Calculated properties

| crystal | space group | system | theory | remark | γ_surf [J/m^2] |
|---|---|---|---|---|---|
| CoMnScSbO6 | R3 | (11-26) surface | r2SCAN | may be polar | 1.2 |
| ZnAlSbTe | Pmm2 | (010) surface plane, another cut | r2SCAN | - | 0.6 |
| pyrite-type SiP2 | Pa-3 | (110) surface, ending in P over Si2P2 | r2SCAN | - | 1.1 |
| CoNi8 | I4/mmm | (301) surface plane | r2SCAN+rVV10 | - | 2.5 |
| Li4Ca3Si2N6 | C2/m | (100) surface plane | r2SCAN | - | 1.3 |
| Y2IrIn | P4/mmm | (110) surface plane, 7.3 Å film | SevenNet-0 (machine-learned potential) | - | 0.9 |
| ScNiAlN | P4/nmm | (101) surface plane, 9.4 Å film | SevenNet-0 (machine-learned potential) | - | 1.3 |
| NdYB2N4 | C2 | (001) surface | r2SCAN | - | 1.6 |